Calculated properties

Calculations on platinum silicide (space group #62) (on the lattice of PuSi) with LDA yield a theoretical band gap of 0.00 eV. As measured, unstrained PtSi (phase not stated) has a band gap of 0 eV (metallic, no gap).